Calculated properties

formula, space group, theory, remark, total magnetic moment per formula unit [μ_B]
LaFeO₃, R-3c, PBEsol, other calculations of this phase find no net moment, 2.87
Ni3In, P63/mmc, r2SCAN, other calculations of this phase find no net moment, 0.87